DFT results

Within PBE, ScGaTe2H2 (Pmm2) is found to have a volume of the unit cell of 116.2 Å³ and a number of atoms in the cell of 6. Mn2Pt9Al (P4/mmm) was studied in r2SCAN, where its volume of the unit cell (12 atoms) equals 178.4 Å³. Within r2SCAN, Ti4PtLi (P4/mmm) is found to have a volume of the unit cell (6 atoms) of 100.5 Å³ and a volume per atom of 16.75 Å³. Within r2SCAN+rVV10, C17H19IN2O (P-1) is found to have a volume of the unit cell (80 atoms) of 758.4 Å³. In4AlP5 (R3m) was studied in PET-MAD-S 1.6+D3(BJ) (machine-learned potential), where its volume of the unit cell (hexagonal axes) equals 728.7 Å³, its number of formula units Z equals 3 and its volume per atom equals 24.29 Å³. Ru7Al (P-6m2) was studied in r2SCAN, where its volume of the unit cell equals 108.3 Å³ and its number of formula units Z equals 1. NbSi2 (P6/mmm) was studied in PET-OMat-S (machine-learned potential), where its volume of the unit cell equals 44.57 Å³ and its number of atoms in the cell equals 3. Within r2SCAN, WGaAl4 (P6322) is found to have a volume of the unit cell of 182.4 Å³ and a number of atoms in the cell of 12. Ga2O3 (Ia-3) was studied in SevenNet-l3i5 (machine-learned potential), where its volume of the unit cell (Z = 16) equals 832.6 Å³. Cu2ClI (Pmc21) was studied in PBE, where its volume of the unit cell equals 193.4 Å³, its number of formula units Z equals 2 and its volume per atom equals 24.18 Å³. Within r2SCAN, cubic ZrO2 (Fm-3m) is found to have a volume of the unit cell of 131.8 Å³, a number of atoms in the cell of 12 and a volume per atom of 10.99 Å³. Within r2SCAN+rVV10, Au3Ag (P-6m2) is found to have a volume of the unit cell (Z = 1) of 69.06 Å³. Within r2SCAN, K3Mo2Cl9 (R3) is found to have a volume of the unit cell (hexagonal axes) of 1118 Å³, a number of atoms in the cell of 42 and a volume per atom of 26.63 Å³. PdHgPb4 (I422) was studied in r2SCAN, where its volume of the unit cell equals 316.8 Å³, its number of formula units Z equals 2 and its volume per atom equals 26.40 Å³. Within PET-OMat-S (machine-learned potential), MgLu3Rh3Cu2 (Amm2) is found to have a volume of the unit cell (Z = 2) of 327.1 Å³. Within r2SCAN, AgBiCu2Te4 (I-42m) is found to have a volume of the unit cell (Z = 2) of 485.4 Å³.